Calculated properties

| Formula | Space group | Functional | Result |
|---|---|---|---|
| CuLaOSe | P4/nmm | DFT-r2SCAN | La phonon band center 134 cm⁻¹; Cu phonon band center 87 cm⁻¹; O phonon band center 373 cm⁻¹; Se phonon band center 138 cm⁻¹ |
| γ-GaSe | R3m | r2SCAN+rVV10 | Ga phonon band center 173 cm⁻¹; Se phonon band center 155 cm⁻¹ |
| CoCrSe2 | Pmm2 | r2SCAN+rVV10 | Co phonon band center 176 cm⁻¹; Cr phonon band center 227 cm⁻¹; Se phonon band center 150 cm⁻¹ |
| BaTiIrO6 | P312 | DFT-r2SCAN | Ba phonon band center 87 cm⁻¹; Ti phonon band center 262 cm⁻¹; Ir phonon band center 185 cm⁻¹; O phonon band center 428 cm⁻¹ |
| Ag6AsF12 | R-3 | DFT-r2SCAN | arithmetic mean of the phonon frequencies 214 cm⁻¹; equivalent Debye temperature for the first phonon frequency moment 411 K; width of the largest phonon bandgap 159 cm⁻¹; zero-point energy 39.9 meV/atom; mass-specific isochoric heat capacity at 298 K 0.440 J/g·K |
| Au2F8Pd | P21/c | DFT-r2SCAN | Pd phonon band center 160 cm⁻¹; Au phonon band center 144 cm⁻¹; F phonon band center 315 cm⁻¹ |
| α-Cu3V2O8 | P-1 | DFT-r2SCAN | Cu phonon band center 196 cm⁻¹; V phonon band center 398 cm⁻¹; O phonon band center 444 cm⁻¹ |
| TlNbOBr4 | C2 | r2SCAN+rVV10 | Tl phonon band center 40 cm⁻¹; Nb phonon band center 208 cm⁻¹; O phonon band center 423 cm⁻¹; Br phonon band center 109 cm⁻¹ |
| Ba4O10Zr3 | I4/mmm | DFT-r2SCAN | Ba phonon band center 98 cm⁻¹; Zr phonon band center 232 cm⁻¹; O phonon band center 348 cm⁻¹ |
| VTe | P4/nmm | r2SCAN+rVV10 | V phonon band center 226 cm⁻¹; Te phonon band center 114 cm⁻¹ |
| BaCl6Na4 | Cmcm | r2SCAN+rVV10 | Na phonon band center 161 cm⁻¹; Ba phonon band center 86 cm⁻¹; Cl phonon band center 143 cm⁻¹ |
| C12H4F6 | C2/c | r2SCAN+rVV10 | C phonon band center 899 cm⁻¹; H phonon band center 1624 cm⁻¹; F phonon band center 365 cm⁻¹ |